DFT results

We ran GFN1-xTB (tight binding) on B3P2As [Pmm2, #25] and found that its V/N is 12.3 Å³/atom.
When C11H11N3S2 [P-1, #2] is calculated with r2SCAN+rVV10, the B/G ratio is 2.24, the longitudinal speed of sound is 3.69 km/s, the vt is 1.96 km/s, the average sound velocity is 2.19 km/s, the TD is 301 K and the minimum phonon thermal conductivity is 0.90 W m⁻¹ K⁻¹.